{"formula": "ordered In0.25Ga0.75N", "sg": "Cm, No. 8", "case": "Ga vacancy (V_Ga), site 2a at 0.75 0 0.09", "xc": "r²SCAN with HSE06 band edges", "remark": "further charges may be stable", "(1-/2-) double acceptor level above the valence band [eV]": 1.62, "(1-/2-) double acceptor level below the conduction band [eV]": 0.56, "(2-/3-) triple acceptor level above the valence band [eV]": 2.08, "(2-/3-) triple acceptor level below the conduction band [eV]": 0.10}